Task: estimate the r2SCAN+U result for Nd2NiO4 (space group I4/mmm).
Answer: ratio of bulk to shear moduli (K/G) 2.05, longitudinal wave velocity 6.09 km/s, shear wave velocity 3.31 km/s, Debye velocity 3.69 km/s, Debye temperature (Θ_D) 469 K and κ_L,min 1.3 W/m-K

Task: estimate the r2SCAN+D3(BJ) result for Ti₂HfSe₆ (space group C2/m, no. 12).
Answer: atomic volume 24 Å³/atom

Task: estimate the hybrid DFT (HSE06) result for the (001) surface of Mg2SnO4 (space group P4122) (ending in half a plane of Mg over MgSnO4, from the bulk band edges).
Answer: surface electron affinity χ 2.5 eV

Q: What does the study of doping limits (r2SCAN+rVV10, against HSE06's band edges) give for zinc blende ZnS (space group F4̄3m, no. 216)?
A: The upper limit of the Fermi level under n-type doping, measured down from the CBM is 0.19 eV, the Fermi-level limit for hole doping, measured upward from the top of the valence band is -0.41 eV and the doping limit (lesser of n-type and p-type) is -0.41 eV.

Task: estimate the r2SCAN+rVV10 result for the 121Sb Mössbauer spectrum of Sr₃SbN (space group P6₃/mmc, no. 194).
Answer: Sb isomer shift relative to InSb 1.45 mm/s, eQV_zz(Sb) -3.14 mm/s, electric field gradient (EFG) V_zz at antimony nuclei 7.17 ×10²¹ V/m² and EFG asymmetry parameter η at the Sb site 0.00

Q: What does r2SCAN+U give for Fe₁₀OF₁₉ (space group Amm2, no. 38)?
A: The m*_h,a is 9.0 m₀.

Task: estimate the DFT (r2SCAN) result for FeNi₂Si (space group P4/mmm, no. 123).
Answer: formation energy from the elements -0.3 eV atom⁻¹

Q: What does DFT (r2SCAN) give for Mg3BN3 (space group P4/mmm) (remark: without LO-TO splitting)?
A: The highest Γ-point phonon frequency is 1777 1/cm.

Q: What does DFT (r2SCAN) give for In₂Cu (space group P4/mmm, no. 123)?
A: The lowest zone-centre optic mode frequency (negative when imaginary) is 67.61 1/cm.

Q: What does DFT (r2SCAN) give for GaAg₂BSSe₃ (space group P1, no. 1)?
A: The Ga–neighbour distance averaged over the 4 closest atoms is 2.397 Å.

Q: What does r2SCAN+U give for CrBe₁₉O₂₀ (space group P4₂/mmc, no. 131)?
A: The maximum on-site magnetic moment is 2.74 μB, the net magnetization is 0.00 T and the energy advantage of parallel spin alignment over the best alternative arrangement is -528 meV per magnetic atom.

Q: What does DFT (r2SCAN) give for Nb4W2CoCu (space group R-3m)?
A: The density of states within about 0.2 eV of the Fermi energy is 0.679 states/eV per atom, the spin polarization near the Fermi level is 25.57 % and the maximum atom-resolved spin moment is 1.627 μB.

Task: estimate the DFT (r2SCAN) result for Lu₂BaSi₃O₁₀ (space group P2₁/m, no. 11).
Answer: energy above hull (E_hull) 0.0 meV per atom, cohesive energy per atom 6.75 eV atom⁻¹ and crystal density 5.75 g cm⁻³

Task: estimate the DFT (r2SCAN) result for Ni₂Zr₃Y₂ (space group C2/m, no. 12).
Answer: atomic volume 22 Å³/atom

Task: estimate the DFT (r2SCAN) result for TaTi₇C₈ (space group Fm3̄m, no. 225).
Answer: absorption cross section per unit volume of a small sphere in water from 400 to 700 nm 9.9 μm²/μm³ and absorption cross section per unit volume of a small sphere in water from 700 to 1350 nm 5.7 μm²/μm³

Task: estimate the DFT (r2SCAN) result for ScBa₂AsO₆ (space group Fm3̄m, no. 225) (temp. 300 K).
Answer: median heat-carrier MFP 72 nm, median phonon group velocity (heat-carrying modes) 3.5 km/s and median heat-carrier lifetime 19 ps

Q: What does DFT (r2SCAN) give for SnCuYSe₃ (space group P2₁/m, no. 11)?
A: The computed E_g^dir is 1.59 eV and the computed band gap with SOC is 1.33 eV.

Task: estimate the DFT (r2SCAN) result for SnRh₂S₃ (space group P3̄m1, no. 164).
Answer: n(Rh 4d) per atom summed over filled states 8.0, occupied Rh 4d band center relative to the Fermi level -2.58 eV, n(Sn 5s) per atom summed over filled states 1.6, occupied Sn 5s band center relative to the Fermi level -7.06 eV, n(Sn 5p) per atom summed over filled states 1.9 and n(S 3p) per atom summed over filled states 4.4

Task: estimate the DFT (r2SCAN) result for Sc₃K₃Te₅Se (space group Cm, no. 8).
Answer: crystal density 4.255 g cm⁻³, mean nearest-neighbor separation 3.002 Å, length of lattice vector a 7.370 Å, length of lattice vector b 12.76 Å, unit-cell edge length c 8.410 Å and cell angle beta (conventional cell) 107.0 degrees

Task: estimate the r2SCAN+rVV10 result for Mn3PtS8 (space group R-3m).
Answer: ratio of bulk to shear moduli (K/G) 1.74, longitudinal wave velocity 3.93 km/s, shear wave velocity 2.24 km/s, Debye velocity 2.49 km/s, Debye temperature (Θ_D) 278 K and κ_L,min 0.66 W/m-K

Task: estimate the r2SCAN+U result for Fe₃TiSb₂P₆O₂₄ (space group P1, no. 1).
Answer: energy separation to the next valence band of the same spin 2.10 eV and depth of the opposite-spin valence-band top below the VBM 1.74 eV

Task: estimate the PBEsol+DMFT at 600 K result for MnCa₄O₅ (space group I4/m, no. 87).
Answer: percentage of magnetic-ion-derived states at the poorer edge of the DMFT gap E_g, reported as 0 if E_g is zero or set by a wide band 9 % and DMFT average long-lived local moment per Mn atom 4.86 μB

Q: What does DFT (r2SCAN) give for FeSbTe (space group P2₁/c, no. 14)?
A: The electric field gradient (EFG) V_zz at tellurium nuclei is -10.1 ×10²¹ V/m² and the EFG asymmetry parameter η at the Te site is 0.89.

Task: estimate the DFT (r2SCAN) result for the (111) surface of PuPt2 (space group Fd-3m) (ending in half a plane of Pt over Pu).
Answer: Pu magnetic moment (topmost sites, within atomic spheres) 5.11 μB